Cu₆SnO₈ in Fm-3m / DFT (r2SCAN) / lattice vibrational entropy at 50 K 18 J/(mol K) / lattice vibrational entropy at 100 K 69 J/(mol K) / lattice vibrational entropy at 200 K 186 J/(mol K) / lattice vibrational entropy at 298 K 290 J/(mol K) / lattice vibrational entropy at 600 K 516 J/(mol K) / lattice vibrational entropy at 1000 K 698 J/(mol K)